Computed values

HSE06 predicts that RbDyS2 [#166] has an electronic permittivity of 4.37, a refractive index of 2.09, a birefringence of 0.192, a reflectance below the gap of 0.124 and an electronic polarisability of 13.6 Å³ per formula unit.

r2SCAN gives Tm6UO12 [#148] an electronic permittivity of 4.15, an ionic permittivity of 10.6, a refractive index of 2.04, a birefringence of 0.057, a reflectance below the gap of 0.117 and an electronic polarisability of 31.1 Å³ per formula unit.

HSE06 gives TcO3F [#14] an electronic permittivity of 3.38, a refractive index of 1.84, a birefringence of 0.186, a reflectance below the gap of 0.087 and an electronic polarisability of 6.87 Å³ per formula unit.

B3LYP predicts that BaNd2ZnO5 [I4/mcm] has an electronic permittivity of 4.10.

HSE06 predicts that 1T-GeI2 has an electronic permittivity of 7.04, a refractive index of 2.65, a birefringence of 0.557, a reflectance below the gap of 0.205 and an electronic polarisability of 17.0 Å³ per formula unit.

r²SCAN+U and HSE06 predicts that CaSc2MoO6 [P1] has an electronic permittivity of 4.26, an ionic permittivity of 12.0, a refractive index of 2.06, a birefringence of 0.095, a reflectance below the gap of 0.120 and an electronic polarisability of 15.3 Å³ per formula unit.

HSE06, on the structure from r²SCAN predicts that YMoO3 [Pnma] has an electronic permittivity of 5.45.

HSE06 predicts that CdZnGe2As4 [#82] has an electronic permittivity of 12.5, a refractive index of 3.54, a birefringence of 0.075, a reflectance below the gap of 0.313 and an electronic polarisability of 36.2 Å³ per formula unit.

r²SCAN and r²SCAN+rVV10 gives Cd3BeTe4 [#215] an electronic permittivity of 7.42, an ionic permittivity of 2.83, a refractive index of 2.72, a birefringence of 0.000, a reflectance below the gap of 0.214 and an electronic polarisability of 40.6 Å³ per formula unit.

HSE06 gives orthorhombic SrPbO3 [Pnma] an electronic permittivity of 5.13, a refractive index of 2.27, a birefringence of 0.023, a reflectance below the gap of 0.150 and an electronic polarisability of 10.2 Å³ per formula unit.

r2SCAN predicts that CdZnS2 [#8] has an electronic permittivity of 5.50, an ionic permittivity of 3.48, a refractive index of 2.35, a birefringence of 0.022, a reflectance below the gap of 0.162 and an electronic polarisability of 12.8 Å³ per formula unit.

HSE06 predicts that Sr2CoSbO6 [C2/m] has an electronic permittivity of 4.58, a refractive index of 2.14, a birefringence of 0.186, a reflectance below the gap of 0.132 and an electronic polarisability of 16.1 Å³ per formula unit.

r²SCAN+U and HSE06 predicts that CaCrP2O7 [#2] has an electronic permittivity of 2.79, an ionic permittivity of 4.48, a refractive index of 1.67, a birefringence of 0.029, a reflectance below the gap of 0.063 and an electronic polarisability of 11.9 Å³ per formula unit.

r2SCAN predicts that AsP2O7 [#1] has an electronic permittivity of 2.99, an ionic permittivity of 6.05, a refractive index of 1.73, a birefringence of 0.072, a reflectance below the gap of 0.071 and an electronic polarisability of 11.9 Å³ per formula unit.

HSE06 gives Mn2FeGaO6 [P1] an electronic permittivity of 5.59, a refractive index of 2.36, a birefringence of 0.201, a reflectance below the gap of 0.164 and an electronic polarisability of 14.6 Å³ per formula unit.

r²SCAN+rVV10 and PBEsol predicts that CsGdZnTe3 [#63] has an electronic permittivity of 7.15, an ionic permittivity of 5.15, a refractive index of 2.67, a birefringence of 0.550, a reflectance below the gap of 0.208 and an electronic polarisability of 34.7 Å³ per formula unit.

r2SCAN predicts that alpha-Bi2Ti4O11 has an electronic permittivity of 6.02, an ionic permittivity of 50.1, a refractive index of 2.45, a birefringence of 0.133, a reflectance below the gap of 0.177 and an electronic polarisability of 31.2 Å³ per formula unit.

r2SCAN gives Bi2(SO4)3 [#15] (remark: has imaginary modes) an electronic permittivity of 2.80, a refractive index of 1.67, a birefringence of 0.035, a reflectance below the gap of 0.063, an electronic polarisability of 26.2 Å³ per formula unit and a highest polar longitudinal frequency of 1225 cm-1.

HSE06 gives Fe2InSnO6 [#1] an electronic permittivity of 4.71, a refractive index of 2.17, a birefringence of 0.046, a reflectance below the gap of 0.136 and an electronic polarisability of 15.2 Å³ per formula unit.

HSE06 gives Ba2MnO4 [#139] an electronic permittivity of 5.44, a refractive index of 2.33, a birefringence of 0.193, a reflectance below the gap of 0.160 and an electronic polarisability of 14.6 Å³ per formula unit.

HSE06 gives Al2SiS [I-42d] an electronic permittivity of 8.41, a refractive index of 2.90, a birefringence of 0.080, a reflectance below the gap of 0.237 and an electronic polarisability of 14.7 Å³ per formula unit.

HSE06 predicts that InTiF5 [#71] has an electronic permittivity of 2.71, a refractive index of 1.65, a birefringence of 0.057, a reflectance below the gap of 0.060 and an electronic polarisability of 11.6 Å³ per formula unit.

r²SCAN and r²SCAN+rVV10 predicts that KN2SO2F5 [P21/m] (remark: has imaginary modes) has an electronic permittivity of 2.22, a refractive index of 1.49, a birefringence of 0.162, a reflectance below the gap of 0.039, an electronic polarisability of 9.58 Å³ per formula unit and a highest polar longitudinal frequency of 1466 cm-1.

r2SCAN gives BaSr3Zr4O12 [#6] an electronic permittivity of 4.31, an ionic permittivity of 35.3, a refractive index of 2.08, a birefringence of 0.010, a reflectance below the gap of 0.122 and an electronic polarisability of 35.4 Å³ per formula unit.